r²SCAN gives tetragonal ScPd6Sb (P4/mmm, #123) ((100)-plane biaxial strain: +2.4%) a cell parameter along the c axis of 4.124 Å, a ρ of 10.17 g/cm3, a mean nearest-neighbour distance of 2.751 Å, a shortest bond length from Sb to its first coordination sphere of 2.765 Å, a maximum first-shell bond length around antimony of 2.891 Å and a strain perpendicular to the (100) plane of -1.787 %.
r²SCAN gives SrNiSe3 (P63mc) (remark: doubtful) a cell parameter along the c axis of 6.217 Å.
Experimentally, unstrained GaN (P63mc) has a = 3.18, c = 5.166 Å (300 K). Experimentally, unstrained GaN (hexagonal, P63mc) has a density of 6.1 g/cm³ (293 K). r²SCAN predicts that hexagonal GaN ((10-10)-plane biaxial strain: +3%) has a cell parameter along the c axis of 5.339 Å, a ρ of 5.865 g/cm3, a mean nearest-neighbour distance of 1.956 Å, a shortest bond length from Ga to its first coordination sphere of 1.956 Å, a maximum first-shell bond length around gallium of 1.996 Å and a strain perpendicular to the (10-10) plane of -1.747 %.
r²SCAN gives tetragonal RhNiCu3Al5 (P4mm, #99) ((100)-plane biaxial strain: +1%) a cell parameter along the c axis of 14.58 Å, a ρ of 6.310 g/cm3, a mean nearest-neighbour distance of 2.542 Å, a shortest bond length from Al to its first coordination sphere of 2.484 Å, a maximum first-shell bond length around aluminum of 3.001 Å and a strain perpendicular to the (100) plane of -1.432 %.
As measured, unstrained AgGaS2 (chalcopyrite, I-42d) has a = 5.754, c = 10.3 Å. r²SCAN gives tetragonal AgGaS2 ((100)-plane biaxial strain: +3.6%) (remark: doubtful: two programs disagree under PBEsol) a cell parameter along the c axis of 10.78 Å and a shortest bond length from S to its first coordination sphere of 2.299 Å.